DFT results

Al2CS (I-42d, no. 122) by BSE on r2SCAN -> linear dichroism of the C K edge 0.60 Mb, depth of the C K edge's first peak under the conduction band by the Bethe-Salpeter equation -2.3 eV